| compound | symmetry | functional | V/N [Å3/atom] |
|---|---|---|---|
| orthorhombic Sc₂RhIr₄AlB₂ | Cmmm, orthorhombic | r²SCAN | 13.3 |